C15H15F2N3O4S (P-1, no. 2) by r2SCAN+rVV10 → energy above hull 330 meV/atom, cohesive energy 4.81 eV/atom, density 1.59 g/cm³
RaS4Sn3 (Pm, no. 6) by r2SCAN+rVV10 → energy above hull 57 meV/atom, cohesive energy 3.99 eV/atom, density 5.40 g/cm³, formation energy with spin-orbit coupling -0.941 eV/atom
CuInSe4Sn (I-4, no. 82) by r2SCAN+rVV10 → energy above hull 14 meV/atom, cohesive energy 3.49 eV/atom, density 5.52 g/cm³, formation energy with spin-orbit coupling -0.481 eV/atom [experiment: CuInSe4Sn (tetragonal): density 5.7 g/cm³ (experimental)]
Cl2IU (Cmcm, no. 63) by r2SCAN+rVV10 → energy above hull 14 meV/atom, cohesive energy 4.49 eV/atom, density 6.46 g/cm³, formation energy with spin-orbit coupling -1.926 eV/atom
LiNiO4Pt (Imma, no. 74) by r2SCAN+U → energy above hull 0.0 meV/atom, density 7.30 g/cm³, formation energy with spin-orbit coupling -1.247 eV/atom
Ba3IrO6 (P4/mnc, no. 128) by DFT (r2SCAN) → energy above hull 17 meV/atom, cohesive energy 5.24 eV/atom, density 6.92 g/cm³, formation energy with spin-orbit coupling -2.217 eV/atom
Br6Fr3La (P42/m, no. 84) by r2SCAN+rVV10 → energy above hull 1 meV/atom, density 5.21 g/cm³, formation energy with spin-orbit coupling -2.138 eV/atom
S2SeTeW2 (P3m1, no. 156) by r2SCAN+rVV10 → energy above hull 68 meV/atom, cohesive energy 5.26 eV/atom, density 8.65 g/cm³, formation energy with spin-orbit coupling -0.547 eV/atom
S2ICl (P-1) by r2SCAN+rVV10 → energy above hull 78 meV/atom, cohesive energy 2.29 eV/atom, density 3.03 g/cm³, formation energy with spin-orbit coupling -0.065 eV/atom
RbNa3Pa4S12 (Im-3) by r2SCAN+rVV10 → energy above hull 44 meV/atom, cohesive energy 5.13 eV/atom, density 4.72 g/cm³, formation energy with spin-orbit coupling -1.716 eV/atom
Cl6LiNaPu (P-31c, no. 163) by r2SCAN+rVV10 → energy above hull 0.0 meV/atom, cohesive energy 3.74 eV/atom, density 3.58 g/cm³, formation energy with spin-orbit coupling -2.158 eV/atom
Br8HgLi3Tl3 (R-3m, no. 166) by r2SCAN+rVV10 → energy above hull 54 meV/atom, cohesive energy 2.78 eV/atom, density 5.72 g/cm³, formation energy with spin-orbit coupling -1.107 eV/atom
DyY3N4 (Pm-3m) by DFT (r2SCAN) (remark: 4f levels left out) → energy above hull 0.0 meV/atom, density 6.88 g/cm³
Cu2Na2O11Si4 (P-1, no. 2) by r2SCAN+U → energy above hull 14 meV/atom, density 2.92 g/cm³
BiCrNa2Se4 (P2/m, no. 10) by DFT (r2SCAN) → energy above hull 64 meV/atom, cohesive energy 3.17 eV/atom, density 5.38 g/cm³, formation energy with spin-orbit coupling -0.877 eV/atom
CoNbO7Sr3 (I41cd, no. 110) by r2SCAN+U → energy above hull 32 meV/atom, density 5.40 g/cm³